r²SCAN predicts that Sc$_2$CrIr$_5$B$_2$ [#127] has a bulk modulus K of 245 GPa.

r²SCAN gives NbCoCuGa [F-43m] an E$_f$ of -0.16 eV atom⁻¹.

r²SCAN gives ordered Ti$_3$In$_{0.75}$Ga$_{0.25}$ [#123] (remark: metallic, and in good metals electrons carry most of the heat) a K/μ of 2.66, a longitudinal elastic wave velocity (v$_l$) of 5.22 km s⁻¹, a v$_t$ of 2.61 km s⁻¹, an average speed of sound of 2.93 km s⁻¹, a characteristic Debye temperature Θ of 332 K and a minimal lattice thermal conductivity (k$_{min}$) of 0.84 W m-1 K-1.

r2SCAN+U predicts that Pb$_2$PuO$_5$ [#12] has a minimum Pu–O interatomic distance of 1.88 Å and a minimum Pb–O interatomic distance of 2.28 Å.

r2SCAN+rVV10 predicts that Mn$_2$TiTe$_6$ [#12] (absolute temperature 300 K) has a 100 × F$_{cubic}$/F$_{harmonic}$ at classical thermal displacements of 23, a four-phonon scattering as a percentage of all scattering of heat-carrying phonons of 13 and a tunnelling contribution as a percentage of thermal conductivity of 3.

r²SCAN predicts that YAlO$_3$ [#26] has a ⟨ħω_LO⟩ of 78 meV.

r²SCAN gives Ni$_5$Ge [#65] (keeping the Ni$_5$Si lattice) a lowest zone-center optical phonon frequency (negative if imaginary) of 182.0 cm^-1.

r2SCAN+rVV10 predicts that Ba$_6$As$_2$NBr$_3$ [#12] has a 5p orbital population per Ba atom (occupied states) of 6.0, a VBM-referenced center of mass of the occupied Ba 5p partial DOS of -12.85 eV, a 4s orbital population per As atom (occupied states) of 1.8, a VBM-referenced center of mass of the occupied As 4s partial DOS of -8.33 eV, a 4p orbital population per As atom (occupied states) of 4.9 and a VBM-referenced center of mass of the occupied As 4p partial DOS of -0.40 eV.

HSE predicts that Ag6NbF12 [R-3] has a max. abs. magnetic moment per Ag atom (within atomic spheres) of 0.11 μB.

r2SCAN+rVV10 gives Y4AsTe2S [P2/m] a D(E$_F$) of 0.36 per eV per atom.

r²SCAN gives Ba7GeN6 [Pbcn] a 5p orbital population per Ba atom (occupied states) of 5.9, a VBM-referenced center of mass of the occupied Ba 5p partial DOS of -12.57 eV, a 4s orbital population per Ge atom (occupied states) of 1.0, a VBM-referenced center of mass of the occupied Ge 4s partial DOS of -9.69 eV, a 4p orbital population per Ge atom (occupied states) of 1.5 and a VBM-referenced center of mass of the occupied Ge 4p partial DOS of -3.63 eV.

r²SCAN predicts that BaSn(AsO$_4$)$_2$ [#12] has an EFG V$_{zz}$ (As) of -7.19 ×10²¹ V/m², an asymmetry parameter η of the As EFG tensor of 0.05, a magnitude of C$_Q$(As) of 54.1 MHz and a frequency of the uppermost As NQR line of 27.1 MHz.

Experiment gives CuAlTe2 (chalcopyrite, I-42d) a band gap of 2.06 eV (300 K). HSE predicts that CuAlTe$_2$ [#84] has a calculated energy band gap of 2.80 eV.

r²SCAN gives AlPS$_3$Se [#1] ((001) in-plane biaxial strain of +1.6%, no out-of-plane cell relaxation) a lowest zone-center optical phonon frequency (negative if imaginary) of 79.69 cm^-1, an average ε$_∞$ of 4.850 and a static refractive index n(0) averaged over directions of 2.202.

GGA-PBEsol gives Ni$_4$Cu$_5$ [#139] a polycrystalline transverse sound velocity of 2.818 km s⁻¹ and a Debye temperature (elastic) of 425.1 K.

GGA-PBEsol predicts that Hf$_4$PdCu (100) [#65] has a WF of 3.93 eV.

r2SCAN+rVV10 predicts that Sc2S3-type Lu$_2$Se$_3$ (absolute temperature 300 K) has a phonon thermal conductivity of 3.1 W m-1 K-1, a phonon thermal conductivity of the isotopically pure crystal of 3.1 W m-1 K-1, a κ$_L$ at 100 nm grain size of 1.7 W m-1 K-1, a lattice component of thermal diffusivity of 2.0 mm²/s, a C$_V$ per unit volume of 1.51 MJ/(m³ K) and an anharmonic phonon linewidth as a percentage of phonon frequency (weighted by heat capacity) of 1.0.

HSE predicts that IrRh$_6$Zn [#123] has a lowest zone-center optical phonon frequency (negative if imaginary) of 128.3 cm^-1.

GGA-PBEsol gives YScGa$_2$N$_4$ [#99] (keeping the YScIn$_2$N$_4$ lattice) a lowest zone-center optical phonon frequency (negative if imaginary) of -252.1 cm^-1.

r²SCAN predicts that Ba4Ir3NbO12 [R-3m] (remark: without LO-TO splitting) has a top zone-centre optical mode of 792 cm^-1.

HSE06 + spin-orbit coupling predicts that holes in Ta2NiSe7 [C2/m] has a Seebeck coefficient (1e+18 cm⁻³ doping, 600 K) of -3 uV/K, a Seebeck coefficient (1e+19 cm⁻³ doping, 600 K) of -2 uV/K, a Seebeck coefficient (1e+20 cm⁻³ doping, 600 K) of 5 uV/K and a Seebeck coefficient (1e+21 cm⁻³ doping, 600 K) of 46 uV/K.

r²SCAN predicts that olivine-type NaTbGeO$_4$ has a root-mean-square displacement of Na along one axis at 0 K of 0.064 Å, a root-mean-square displacement of Tb along one axis at 0 K of 0.031 Å, a root-mean-square displacement of Ge along one axis at 0 K of 0.036 Å and a root-mean-square displacement of O along one axis at 0 K of 0.058 Å.

r2SCAN + spin-orbit coupling gives electron carriers in LaLuO$_3$ [#62] a Seebeck coefficient (1e+18 cm⁻³ doping, 600 K) of -751 uV/K, a Seebeck coefficient (1e+19 cm⁻³ doping, 600 K) of -553 uV/K, a Seebeck coefficient (1e+20 cm⁻³ doping, 600 K) of -356 uV/K and a Seebeck coefficient (1e+21 cm⁻³ doping, 600 K) of -173 uV/K.

r2SCAN with HSE06 band edges predicts that the AlGaN$_2$(0001)/MgEr interface (remark: this method failed its lab check; 4f levels left out) has an n-type Schottky barrier height of 0.42 eV and a p-type Schottky barrier height of 3.77 eV.